DFT results

crystal; symmetry; method; remark; result
junction between GaAs and GaPSb (Sb fraction 0.3125), pseudomorphic on GaAs(001); -; HSE06 + spin-orbit coupling; -; "barrier height for holes going from the first layer to the second layer -0.169 eV; calculated band gap of the first layer 1.304 eV; calculated band gap of the second layer 1.456 eV"
RhAlBr6; C2; DFT (LDA); -; atomic volume 24.7 Å³ per atom
V2InC; P63/mmc, no. 194; DFT-r2SCAN; -; "magnitude of the In quadrupole coupling constant 370 MHz; highest pure quadrupole resonance frequency of indium 61.6 MHz; EFG tensor eigenvalue Vzz for C 0.13 ×10²¹ V/m²; quadrupole asymmetry parameter for carbon 0.00"
Mg2Ta2O7; C2/m, no. 12; DFT-PBEsol; -; "one-third of the trace of the high-frequency dielectric tensor 3.551; n_avg (long-wavelength limit, mean over directions) 1.885"
Zr4Cu3Ga; Pmm2, no. 25; DFT-r2SCAN; -; "modulus of elasticity in shear 37.8 GPa; E 103 GPa; Poisson's coefficient ν 0.36; theoretical density 7.25 g/cc; bulk modulus 122 GPa; universal elastic anisotropy index 3.2"
V6CrSi; Pm-3; DFT-r2SCAN; -; "interband ε2 at 0.5 eV 123; interband ε2 at 0.75 eV 94; interband ε2 at 1 eV 77; interband ε2 at 1.25 eV 52; interband ε2 at 1.5 eV 46; interband ε2 at 2 eV 30"
crystalline MoW on amorphous ZrO2 with 4.5 O/nm² between them; -; r²SCAN with HSE06 band edges; "a learned potential made the glass; doubtful"; hole injection barrier 3.829 eV
Cs2RbHg2Br7; I4/mmm, no. 139; r²SCAN+rVV10 shifted to the HSE06 gap; -; "RI (long-wavelength limit) 2.04; optical permittivity ε_opt 4.16; RI at 589 nm 2.24; long-wavelength Δn 0.020; birefringence at 589 nm 0.109; direct-transition absorption onset at α = 1 × 10⁴ cm⁻¹ 1.80 eV"
TiW7; R-3m, no. 166; DFT-r2SCAN; -; "modulus of elasticity in shear 138 GPa; E 357 GPa; Poisson's coefficient ν 0.30; theoretical density 17.5 g/cc; bulk modulus 291 GPa; universal elastic anisotropy index 0.06"
YTiNbO6; P21/c, no. 14; DFT-r2SCAN; -; "bulk-to-shear modulus ratio 2.09; longitudinal sound velocity vL 7.27 km/s; transverse speed of sound 3.93 km/s; average acoustic velocity 4.39 km/s; Debye temperature (ΘD) 575 K; κph,min 1.6 W m-1 K-1"
K4SnSe4; Pnma, no. 62; r²SCAN+rVV10; -; "bulk-to-shear modulus ratio 1.90; longitudinal sound velocity vL 3.02 km/s; transverse speed of sound 1.68 km/s; average acoustic velocity 1.87 km/s; Debye temperature (ΘD) 172 K; κph,min 0.34 W m-1 K-1"
Ta2CB; P-6m2, no. 187; DFT-PBEsol; -; "density of states N(E) averaged over approximately EF ± 0.2 eV 0.265 states/eV per atom; average Fermi velocity 5.876 10⁵ m/s; directionally averaged bare plasma frequency 4.426 eV; basal-plane Drude plasma energy ħω_p 3.277 eV; unscreened plasma frequency along c 6.107 eV; direction-averaged ρλ 17.59 10⁻¹⁶ Ω m²"